Computed values

Ba$_{5}$Pt$_{2}$O$_{9}$ (space group P321, No. 150), O self-interstitial
functional: HSE06
remark: further charges may be stable
E(0/2-) - E$_{VBM}$: 1.56 eV
E$_{CBM}$ - E(0/2-): 2.12 eV